PET-OMAD-S (machine-learned potential) predicts that La2Ni4Sb2CN [C2/m] has a unit-cell volume (Z = 2) of 324.5 Å³. r2SCAN meta-GGA gives Bi2WHf6 [P-62m, hexagonal] a unit-cell volume of 201.3 Å³, a number of formula units Z of 1 and a volume per atom of 22.37 Å³. r2SCAN meta-GGA predicts that Ba2In2O5 [P4/mmm] has a unit-cell volume (Z = 1) of 148.1 Å³ and a volume per atom of 16.46 Å³. HSE06 hybrid DFT predicts that TiSi2C3 [R3m] has a unit-cell volume (hexagonal axes) of 188.1 Å³ and a number of formula units Z of 3. DFT (PBEsol) gives Ga6IrTeSe [P-62c] a unit-cell volume (Z = 2) of 352.7 Å³. HSE06 hybrid DFT predicts that Cd2BeSeTe2 [Imm2, orthorhombic] has a unit-cell volume of 338.9 Å³, a number of formula units Z of 2 and a volume per atom of 28.24 Å³. HSEsol gives AlZnPS [P3m1, trigonal] a unit-cell volume (Z = 1) of 79.16 Å³. r2SCAN meta-GGA gives VAg3Se4 [P-43m, cubic] a unit-cell volume of 233.9 Å³ and a number of atoms in the cell of 8.